DFT results

DFT-LDA run on SrRuCuZn in R3m, rhombohedral (remark: doubtful: it includes the strain energy of another functional's geometry) finished: E_form = 0.12 eV atom⁻¹
r2SCAN+rVV10 run on Cu3GaTe4 in R3m, rhombohedral finished: unscreened Drude plasma frequency ħω_p = 3.51 eV, lowest principal unscreened plasma frequency = 2.84 eV, lowest plasmon energy ħω_pl = 15.33 eV, opaque-surface solar absorptance α_sol = 57 %, VLT (10 nm film) = 71 %, spectral width of the hyperbolic regime = 0.00 eV
r2SCAN+rVV10 run on AuRhTe4 in P2/m, monoclinic finished: Au 5d electron count per atom (filled states) = 9.5, mean energy of the filled gold 5d states measured from the Fermi level = -5.20 eV, Rh 4d electron count per atom (filled states) = 8.3, mean energy of the filled rhodium 4d states measured from the Fermi level = -3.06 eV, Te 5s electron count per atom (filled states) = 1.9, mean energy of the filled tellurium 5s states measured from the Fermi level = -11.85 eV
r2SCAN meta-GGA run on YMg9 in R-3m finished: theoretical density = 2.15 g/cm3, energy relative to competing phases = 66 meV/atom, cohesive energy E_c = 1.93 eV atom⁻¹, electronic DOS g(E_F) = 0.51 per eV per atom
r2SCAN meta-GGA run on CrPt9Sb2 in P4/mmm finished: zz component of the Cr electric-field-gradient tensor in its principal axis system = -3.53 ×10²¹ V/m², chromium electric field gradient (EFG) asymmetry parameter = 0.00, Cr quadrupolar coupling constant C_Q (absolute value) = 12.8 MHz, highest Cr NQR frequency = 6.41 MHz, zz component of the Sb electric-field-gradient tensor in its principal axis system = 1.39 ×10²¹ V/m², antimony electric field gradient (EFG) asymmetry parameter = 0.00
r2SCAN meta-GGA run on SrMgAg2Au4 in R-3m, rhombohedral finished: E_form = -0.38 eV atom⁻¹
r2SCAN+rVV10 run on EuUTe4 in Imm2 finished: Te 5s electron count per atom (filled states) = 1.7, mean energy of the filled tellurium 5s states measured from the Fermi level = -10.73 eV, Te 5p electron count per atom (filled states) = 4.2, mean energy of the filled tellurium 5p states measured from the Fermi level = -2.34 eV
r2SCAN+rVV10 run on Cs3Dy2ScTe6 in C2/m (remark: 4f levels left out) finished: energy above the convex hull = 6 meV/atom, theoretical density = 5.65 g/cm3, DFT+SOC formation energy = -1.585 eV atom⁻¹
r2SCAN+rVV10 and r2SCAN run on Pd3P2S8 in P-3m1 finished: Raman shift of the strongest line = 100 cm^-1, Raman peak area percent (strongest line) = 35, scattering efficiency of the strongest Raman line = 4200 ×10⁻⁹ per cm per sr, combined scattering efficiency of all Raman-active modes = 12000 ×10⁻⁹ per cm per sr, directionally averaged high-frequency permittivity = 6.45
r2SCAN meta-GGA run on tetragonal yttrium oxide fluoride (100) surface in P4/nmm, tetragonal, terminated by YOF over YOF finished: energy of filled surface states above the top of the valence band = 0.18 eV, depth of empty surface states below the conduction band minimum = 1.06 eV, mean tensile surface stress (τ_11 + τ_22)/2 = 1.1 N/m
r2SCAN with HSE06 band edges run on ScAu contact on AlN (000-1) (remark: this method failed its lab check) finished: electron Schottky barrier = 1.82 eV, hole Schottky barrier = 3.79 eV
r2SCAN meta-GGA run on Cu2ZnGeTeS3 in Cm, monoclinic finished: energy separation ΔE to the next valence band = 0.13 eV